DFT results

At the GGA-PBEsol level, Ti<sub>4</sub>PtCu (space group P4/mmm) (using the Ti<sub>4</sub>PtAg cell parameters) shows a density of states within about 0.2 eV of the Fermi level of 0.728 states/eV per atom.

According to r²SCAN, ordered SrHf<sub>0.5</sub>Zr<sub>0.5</sub>As<sub>2</sub> (space group P2/m) has an interband ε2 (0.5 eV) of 1.4, an interband ε2 (0.75 eV) of 0.63, an interband ε2 (1 eV) of 7.5, an interband ε2 (1.25 eV) of 21, an interband ε2 (1.5 eV) of 20 and an interband ε2 (2 eV) of 14.

According to r2SCAN+rVV10, aluminum yttrium oxynitride glass (Y/(Al+Y) = 0.5, N/(N+O) = 0.29) (remark: a learned potential made the glass) has a harmonic heat capacity (500 K) of 0.644 J/(g K) and a harmonic heat capacity (600 K) of 0.669 J/(g K).

According to r2SCAN+rVV10, γ-germanium selenide (at T = 300 K) has a median free path (heat carriers) of 31 nm, a median speed (heat carriers) of 1.9 km/s and a median lifetime (heat carriers) of 13 ps.